First-principles data

tetragonal In$_4$PbBi$_3$ in I4/mcm / r2SCAN+rVV10 / imaginary dielectric function ε$_2$ (interband only) at 3 eV: 9.7 / imaginary dielectric function ε$_2$ (interband only) at 5 eV: 2.6
hexagonal SrNi$_2$Ir$_3$ in P6/mmm / r2SCAN / imaginary dielectric function ε$_2$ (interband only) at 0.5 eV: 91 / imaginary dielectric function ε$_2$ (interband only) at 0.75 eV: 65 / imaginary dielectric function ε$_2$ (interband only) at 1 eV: 62 / imaginary dielectric function ε$_2$ (interband only) at 1.25 eV: 41 / imaginary dielectric function ε$_2$ (interband only) at 1.5 eV: 36 / imaginary dielectric function ε$_2$ (interband only) at 2 eV: 30
hexagonal CaPd$_2$Al$_3$ in P6/mmm / r2SCAN / imaginary dielectric function ε$_2$ (interband only) at 0.5 eV: 70 / imaginary dielectric function ε$_2$ (interband only) at 0.75 eV: 46 / imaginary dielectric function ε$_2$ (interband only) at 1 eV: 29 / imaginary dielectric function ε$_2$ (interband only) at 1.25 eV: 16 / imaginary dielectric function ε$_2$ (interband only) at 1.5 eV: 8.6 / imaginary dielectric function ε$_2$ (interband only) at 2 eV: 6.5
hexagonal InMoS$_2$ in P6$_3$/mmc / r2SCAN+rVV10 / imaginary dielectric function ε$_2$ (interband only) at 0.5 eV: 14 / imaginary dielectric function ε$_2$ (interband only) at 0.75 eV: 19 / imaginary dielectric function ε$_2$ (interband only) at 1 eV: 16 / imaginary dielectric function ε$_2$ (interband only) at 1.25 eV: 6.5 / imaginary dielectric function ε$_2$ (interband only) at 1.5 eV: 4.2 / imaginary dielectric function ε$_2$ (interband only) at 2 eV: 7.2
tetragonal BaCu$_2$Sn$_2$ in P4/nmm / r2SCAN / imaginary dielectric function ε$_2$ (interband only) at 3 eV: 12 / imaginary dielectric function ε$_2$ (interband only) at 5 eV: 5.8
Na2Tl7 in P-31m / r2SCAN / imaginary dielectric function ε$_2$ (interband only) at 0.5 eV: 110 / imaginary dielectric function ε$_2$ (interband only) at 0.75 eV: 89 / imaginary dielectric function ε$_2$ (interband only) at 1 eV: 60 / imaginary dielectric function ε$_2$ (interband only) at 1.25 eV: 35 / imaginary dielectric function ε$_2$ (interband only) at 1.5 eV: 27 / imaginary dielectric function ε$_2$ (interband only) at 2 eV: 15
monoclinic TiNbSe$_4$ in P2/m / r2SCAN+rVV10 / imaginary dielectric function ε$_2$ (interband only) at 0.5 eV: 20 / imaginary dielectric function ε$_2$ (interband only) at 0.75 eV: 13 / imaginary dielectric function ε$_2$ (interband only) at 1 eV: 14 / imaginary dielectric function ε$_2$ (interband only) at 1.25 eV: 14 / imaginary dielectric function ε$_2$ (interband only) at 1.5 eV: 14 / imaginary dielectric function ε$_2$ (interband only) at 2 eV: 6.9
rhombohedral HfInBi$_2$ in R$\bar{3}$m / r2SCAN+rVV10 / imaginary dielectric function ε$_2$ (interband only) at 3 eV: 16 / imaginary dielectric function ε$_2$ (interband only) at 5 eV: 7.2
PdInBi in Cmcm / r2SCAN+rVV10 / imaginary dielectric function ε$_2$ (interband only) at 3 eV: 9.9 / imaginary dielectric function ε$_2$ (interband only) at 5 eV: 6.9
Ca5Cu3 in P4/mmm / r2SCAN / imaginary dielectric function ε$_2$ (interband only) at 0.5 eV: 38 / imaginary dielectric function ε$_2$ (interband only) at 0.75 eV: 20 / imaginary dielectric function ε$_2$ (interband only) at 1 eV: 16 / imaginary dielectric function ε$_2$ (interband only) at 1.25 eV: 13 / imaginary dielectric function ε$_2$ (interband only) at 1.5 eV: 10 / imaginary dielectric function ε$_2$ (interband only) at 2 eV: 5.3
orthorhombic Ti$_3$AuC in Cmcm / r2SCAN / imaginary dielectric function ε$_2$ (interband only) at 0.5 eV: 54 / imaginary dielectric function ε$_2$ (interband only) at 0.75 eV: 43 / imaginary dielectric function ε$_2$ (interband only) at 1 eV: 37 / imaginary dielectric function ε$_2$ (interband only) at 1.25 eV: 30 / imaginary dielectric function ε$_2$ (interband only) at 1.5 eV: 27 / imaginary dielectric function ε$_2$ (interband only) at 2 eV: 18
orthorhombic Mn$_2$Fe$_3$Ga$_3$ in Pmmm / r2SCAN / imaginary dielectric function ε$_2$ (interband only) at 0.5 eV: 62 / imaginary dielectric function ε$_2$ (interband only) at 0.75 eV: 47 / imaginary dielectric function ε$_2$ (interband only) at 1 eV: 33 / imaginary dielectric function ε$_2$ (interband only) at 1.25 eV: 25 / imaginary dielectric function ε$_2$ (interband only) at 1.5 eV: 22 / imaginary dielectric function ε$_2$ (interband only) at 2 eV: 19
hexagonal LaPd$_2$Ag$_3$ in P6/mmm / r2SCAN / imaginary dielectric function ε$_2$ (interband only) at 3 eV: 12 / imaginary dielectric function ε$_2$ (interband only) at 5 eV: 5.7
tetragonal Sr$_2$Ag$_3$GaGe$_4$ in P$\bar{4}$m2 / r2SCAN / imaginary dielectric function ε$_2$ (interband only) at 3 eV: 13 / imaginary dielectric function ε$_2$ (interband only) at 5 eV: 6.1
tetragonal SrCa$_2$LaCu in P4/mmm / r2SCAN / imaginary dielectric function ε$_2$ (interband only) at 0.5 eV: 66 / imaginary dielectric function ε$_2$ (interband only) at 0.75 eV: 31 / imaginary dielectric function ε$_2$ (interband only) at 1 eV: 26 / imaginary dielectric function ε$_2$ (interband only) at 1.25 eV: 25 / imaginary dielectric function ε$_2$ (interband only) at 1.5 eV: 21 / imaginary dielectric function ε$_2$ (interband only) at 2 eV: 9.4
Rh5Al2Si in Pbam / r2SCAN / imaginary dielectric function ε$_2$ (interband only) at 3 eV: 15 / imaginary dielectric function ε$_2$ (interband only) at 5 eV: 5.9
rhombohedral Au$_4$ZnGa$_2$ in R$\bar{3}$m / r2SCAN / imaginary dielectric function ε$_2$ (interband only) at 0.5 eV: 76 / imaginary dielectric function ε$_2$ (interband only) at 0.75 eV: 85 / imaginary dielectric function ε$_2$ (interband only) at 1 eV: 29 / imaginary dielectric function ε$_2$ (interband only) at 1.25 eV: 16 / imaginary dielectric function ε$_2$ (interband only) at 1.5 eV: 12 / imaginary dielectric function ε$_2$ (interband only) at 2 eV: 15
monoclinic RhAu$_2$Zn$_8$ in C2/m / r2SCAN / imaginary dielectric function ε$_2$ (interband only) at 3 eV: 12 / imaginary dielectric function ε$_2$ (interband only) at 5 eV: 5.1
SrScIr4 in F-43m / r2SCAN / imaginary dielectric function ε$_2$ (interband only) at 0.5 eV: 57 / imaginary dielectric function ε$_2$ (interband only) at 0.75 eV: 68 / imaginary dielectric function ε$_2$ (interband only) at 1 eV: 55 / imaginary dielectric function ε$_2$ (interband only) at 1.25 eV: 54 / imaginary dielectric function ε$_2$ (interband only) at 1.5 eV: 62 / imaginary dielectric function ε$_2$ (interband only) at 2 eV: 43
hexagonal Sc$_6$PtSn$_2$ in P$\bar{6}$2m / r2SCAN / imaginary dielectric function ε$_2$ (interband only) at 3 eV: 11 / imaginary dielectric function ε$_2$ (interband only) at 5 eV: 8.2
tetragonal Ca$_2$Ag$_4$ZnAl$_3$ in P$\bar{4}$m2 / r2SCAN / imaginary dielectric function ε$_2$ (interband only) at 0.5 eV: 74 / imaginary dielectric function ε$_2$ (interband only) at 0.75 eV: 40 / imaginary dielectric function ε$_2$ (interband only) at 1 eV: 22 / imaginary dielectric function ε$_2$ (interband only) at 1.25 eV: 21 / imaginary dielectric function ε$_2$ (interband only) at 1.5 eV: 17 / imaginary dielectric function ε$_2$ (interband only) at 2 eV: 9.1
tetragonal CoRhPt$_6$ in P4/mmm / r2SCAN / imaginary dielectric function ε$_2$ (interband only) at 0.5 eV: 122 / imaginary dielectric function ε$_2$ (interband only) at 0.75 eV: 72 / imaginary dielectric function ε$_2$ (interband only) at 1 eV: 55 / imaginary dielectric function ε$_2$ (interband only) at 1.25 eV: 45 / imaginary dielectric function ε$_2$ (interband only) at 1.5 eV: 37 / imaginary dielectric function ε$_2$ (interband only) at 2 eV: 28
monoclinic MgIr$_2$Cu in C2/m / r2SCAN / imaginary dielectric function ε$_2$ (interband only) at 3 eV: 14 / imaginary dielectric function ε$_2$ (interband only) at 5 eV: 6.2
Y3Cu4Ga4 in Immm / r2SCAN / imaginary dielectric function ε$_2$ (interband only) at 0.5 eV: 70 / imaginary dielectric function ε$_2$ (interband only) at 0.75 eV: 37 / imaginary dielectric function ε$_2$ (interband only) at 1 eV: 24 / imaginary dielectric function ε$_2$ (interband only) at 1.25 eV: 21 / imaginary dielectric function ε$_2$ (interband only) at 1.5 eV: 19 / imaginary dielectric function ε$_2$ (interband only) at 2 eV: 11